Calculated properties

At the a calculation of effective masses (r2SCAN on HSE06's structure, without spin-orbit coupling) level, beta-GaNaO₂ shows an average effective mass of holes with the r²SCAN functional of 5.09 m_e, an electron density-of-states effective mass of 0.37 m_e, a smallest principal value of the conduction-band effective mass tensor of 0.36 m_e, a heaviest principal electron mass of 0.39 m_e, an energy separation to the next conduction band at the CBM of 3.76 eV and a density of states effective mass of holes m_dh of 6.44 m_e.